Calculations on Al₄CoFe₃ (space group P4/mmm) with DFT-r2SCAN yield an ε2 at 0.5 eV excluding the intraband (Drude) term of 12, an ε2 at 0.75 eV excluding the intraband (Drude) term of 14, an ε2 at 1 eV excluding the intraband (Drude) term of 19, an ε2 at 1.25 eV excluding the intraband (Drude) term of 25, an ε2 at 1.5 eV excluding the intraband (Drude) term of 28 and an ε2 at 2 eV excluding the intraband (Drude) term of 23.

Calculations on Ca₂GeSn (space group Amm2) with DFT-r2SCAN yield an ε2 at 3 eV excluding the intraband (Drude) term of 15 and an ε2 at 5 eV excluding the intraband (Drude) term of 5.9.

Calculations on Y2Pt4Ga3Sn (space group P-4m2) with DFT-r2SCAN yield an ε2 at 0.5 eV excluding the intraband (Drude) term of 68, an ε2 at 0.75 eV excluding the intraband (Drude) term of 50, an ε2 at 1 eV excluding the intraband (Drude) term of 37, an ε2 at 1.25 eV excluding the intraband (Drude) term of 29, an ε2 at 1.5 eV excluding the intraband (Drude) term of 25 and an ε2 at 2 eV excluding the intraband (Drude) term of 14.

Calculations on CaGa₃Mg₉ (space group C2/m) with DFT-r2SCAN yield an ε2 at 0.5 eV excluding the intraband (Drude) term of 129, an ε2 at 0.75 eV excluding the intraband (Drude) term of 91, an ε2 at 1 eV excluding the intraband (Drude) term of 61, an ε2 at 1.25 eV excluding the intraband (Drude) term of 44, an ε2 at 1.5 eV excluding the intraband (Drude) term of 33 and an ε2 at 2 eV excluding the intraband (Drude) term of 19.

With DFT-r2SCAN, we obtain for Ir₅PtV₂ (space group Amm2) an ε2 at 0.5 eV excluding the intraband (Drude) term of 59, an ε2 at 0.75 eV excluding the intraband (Drude) term of 56, an ε2 at 1 eV excluding the intraband (Drude) term of 42, an ε2 at 1.25 eV excluding the intraband (Drude) term of 41, an ε2 at 1.5 eV excluding the intraband (Drude) term of 47 and an ε2 at 2 eV excluding the intraband (Drude) term of 53.

Calculations on ScPtGe (space group P-62m) with DFT-r2SCAN yield an ε2 at 0.5 eV excluding the intraband (Drude) term of 7.7, an ε2 at 0.75 eV excluding the intraband (Drude) term of 6.8, an ε2 at 1 eV excluding the intraband (Drude) term of 18, an ε2 at 1.25 eV excluding the intraband (Drude) term of 23, an ε2 at 1.5 eV excluding the intraband (Drude) term of 26 and an ε2 at 2 eV excluding the intraband (Drude) term of 16.

Calculations on SrRuO3 (space group R-3c) with DFT-r2SCAN yield an ε2 at 0.5 eV excluding the intraband (Drude) term of 10, an ε2 at 0.75 eV excluding the intraband (Drude) term of 3.1, an ε2 at 1 eV excluding the intraband (Drude) term of 1.5, an ε2 at 1.25 eV excluding the intraband (Drude) term of 1.9, an ε2 at 1.5 eV excluding the intraband (Drude) term of 4.0 and an ε2 at 2 eV excluding the intraband (Drude) term of 3.4.

With DFT-r2SCAN, we obtain for CaPdYZn (space group Amm2) an ε2 at 0.5 eV excluding the intraband (Drude) term of 67, an ε2 at 0.75 eV excluding the intraband (Drude) term of 73, an ε2 at 1 eV excluding the intraband (Drude) term of 52, an ε2 at 1.25 eV excluding the intraband (Drude) term of 29, an ε2 at 1.5 eV excluding the intraband (Drude) term of 20 and an ε2 at 2 eV excluding the intraband (Drude) term of 10.